First-principles data

1. Er2Ni2Al (space group Immm): r2SCAN meta-GGA ΔE$_{hull}$ 0.0 meV/atom, density of states at the Fermi level 0.54 per eV per atom, bare Sommerfeld coefficient 6.40 mJ/(mol K²), mass density 8.84 g/cm^3
2. La$_{9}$Y$_{2}$Sc (space group P4/mmm): r2SCAN meta-GGA ΔE$_{hull}$ 9 meV/atom, crystal binding energy relative to isolated atoms 3.96 eV per atom, density of states at the Fermi level 0.86 per eV per atom, bare Sommerfeld coefficient 24.2 mJ/(mol K²), mass density 5.55 g/cm^3
3. HfZrPd (space group I4mm): r2SCAN meta-GGA ΔE$_{hull}$ 0.0 meV/atom, crystal binding energy relative to isolated atoms 5.89 eV per atom, density of states at the Fermi level 0.62 per eV per atom, bare Sommerfeld coefficient 4.38 mJ/(mol K²), mass density 10.59 g/cm^3, SOC-corrected formation energy -0.506 eV per atom
4. BaAgGa (space group C2/m): r2SCAN meta-GGA ΔE$_{hull}$ 68 meV/atom, crystal binding energy relative to isolated atoms 2.95 eV per atom, density of states at the Fermi level 0.41 per eV per atom, bare Sommerfeld coefficient 2.85 mJ/(mol K²), mass density 6.26 g/cm^3
5. Y$_{3}$Zn$_{2}$Al$_{4}$ (space group C2/m): r2SCAN meta-GGA ΔE$_{hull}$ 9 meV/atom, crystal binding energy relative to isolated atoms 3.83 eV per atom, density of states at the Fermi level 0.51 per eV per atom, bare Sommerfeld coefficient 10.71 mJ/(mol K²), mass density 4.50 g/cm^3
6. Y$_{2}$Mn$_{2}$Cu$_{15}$ (space group R$\bar{3}$m): r2SCAN meta-GGA ΔE$_{hull}$ 16 meV/atom, crystal binding energy relative to isolated atoms 3.97 eV per atom, density of states at the Fermi level 0.44 per eV per atom, bare Sommerfeld coefficient 19.6 mJ/(mol K²), mass density 7.92 g/cm^3
7. La2CoGa4Sn2 (space group I4/mmm): r2SCAN meta-GGA ΔE$_{hull}$ 113 meV/atom, crystal binding energy relative to isolated atoms 3.88 eV per atom, density of states at the Fermi level 0.39 per eV per atom, bare Sommerfeld coefficient 8.28 mJ/(mol K²), mass density 7.31 g/cm^3, SOC-corrected formation energy -0.497 eV per atom
8. Cu2Sc2Ge4O13 (space group P21/m): r2SCAN meta-GGA vib. entropy (50 K) 27 J/(mol K), vib. entropy (100 K) 99 J/(mol K), vib. entropy (200 K) 256 J/(mol K), vib. entropy (298 K) 393 J/(mol K), vib. entropy (600 K) 697 J/(mol K), vib. entropy (1000 K) 947 J/(mol K)